Calculated properties

Br1 I3 Pd2 [P21, monoclinic] / r²SCAN / net moment: 0.0 μB/atom
olivine-type CaYbInS4 / r²SCAN+rVV10 / distance to the next valence band of its spin: 0.00 eV
At3 Ba4 Cl1 H4 [I4mm, tetragonal] / r²SCAN / static permittivity: 10
HfZrTi2Pd4Cu4Zn4 [I-42m] / PET-OMat-S (machine-learned potential) / lowest optical phonon at the zone centre (negative if imaginary): -28.93 cm⁻¹
Al(110)/BaH2(001) stack, lattice match 3 / r²SCAN+rVV10 / shortest distance across: 1.74 Å / interface dipole: 2.72 eV
barium yttrium aluminum sulfide (Ba2YAlS5) [Cmc21, orthorhombic], at 600 kelvin / r²SCAN+rVV10 / lattice thermal conductivity: 1.4 W/(m K) / isotopically pure lattice thermal conductivity: 1.4 W/(m K) / lattice thermal conductivity in 100 nm grains: 1.2 W/(m K) / lattice thermal diffusivity: 0.92 mm²/s / isochoric heat capacity: 1.56 MJ/(m³ K) / heat capacity weighted anharmonic linewidth percent of frequency: 3.1
Mg1 P1 Sb1 Si1 [Cc, monoclinic] / GGA-PBEsol / elastic Debye temperature: 300.7 K
barium scandium oxide (Ba3Sc4O9) [R-3, rhombohedral] / rigid-ion Morse (force field) / lowest optical phonon at the zone centre (negative if imaginary): 56.57 cm⁻¹
Sn3Se2S [P-3m1] / r²SCAN+rVV10 / mean Bader basin volume (Sn): 23.0 Å³ / mean Bader basin volume (Se): 29.8 Å³ / mean Bader basin volume (S): 26.6 Å³
barium arsenide (Ba4As) [Fdd2, orthorhombic] / r²SCAN+rVV10 / net moment: 0.2 μB/atom
palladium tin antimonide (Pd4SnSb) [C2/m, monoclinic] / r²SCAN / energy of formation: -0.4 eV/atom
Cu2 Ge1 Sb2 Sr1 [P-3m1, trigonal], (0001) biaxial strain, ε = +2% / HSE06 / calculated band gap: 0.0 eV